Crystal, Space group, System, Theory, Remark, Conduction-band effective mass [m0]
RbTlB2Br8, R-3, -, r2SCAN+rVV10, -, 1.60
Zn2(SeO4)(TeO3), #4, -, r²SCAN, -, 1.40
Ag2GaAsSe4, #82, -, r2SCAN+rVV10, -, 0.58
CsTlAg2Br4, #23, -, r2SCAN+rVV10, -, 1.30
Ba5P4, Pnma, -, r2SCAN+rVV10, -, 2.90
Li4MnRhO6, #5, -, r2SCAN+U, -, 6.40
Hg3AsSe4I, P63mc, -, r2SCAN+rVV10, -, 0.25
double perovskite Ba2DyNbO6, -, -, r²SCAN, -, 0.75
NaMgAsO4, I-4, -, r²SCAN, -, 0.48
C10H17O2PS, C2, -, r2SCAN+rVV10, -, 2.70
rock-salt TbN, -, -, r²SCAN, -, 0.17
Hf2Sn3S6Se4, #156, at 3 gigapascals, SCAN+rVV10, -, 0.50
BaAsH, P21/m, -, r2SCAN+rVV10, -, 0.43
Lu2Cu2SrPbS6, #38, "ε_[100] = -0.75%, uniaxial", HISS, doubtful, 0.60
GeCl3F3Si, #12, at 2 gigapascals, HSE06+D3, -, 0.75
Rb(H2Se)(SeH), Cmc21, -, r2SCAN+rVV10, -, 0.38
In2Sb2SeSTe4, #8, -, r2SCAN+D4, -, 0.24
Hg3Zn2S5, #8, -, EV93, -, 0.12
Na2Hg(CO3)2, R-3, -, r²SCAN, -, 0.71
CsPN2, #227, -, HSE06, -, 0.40
SiH4, #217, -0.8% (111) biaxial strain, LDA, doubtful, 0.76
Ba2AuP, Fm-3m, -, SCAN, -, 0.17
InGeSe, #166, carriers: both, "HSE06 with spin-orbit coupling where it matters, over all directions", -, 0.08
K2Sb2(SO4)F6, #14, -, r²SCAN, -, 3.70
CsTlMo2O8, #164, -, r²SCAN, -, 8.80
Na2PdSe2, Immm, -, r²SCAN, -, 0.37
Ba2AlCr2F11, #145, -, r2SCAN+U, -, 27.00
MgMnTeO6, #149, at 6 gigapascals, r²SCAN, not the ground state, 1.05
InPuSn2Cl8, #2, -, r2SCAN+rVV10, -, 16.00
BaSeS, #66, -, r2SCAN+rVV10, -, 0.40
GaAlS2, #187, -, r2SCAN+D3(BJ), -, 0.68
C2H12F6N2Si, #58, -, r2SCAN+rVV10, -, 1.10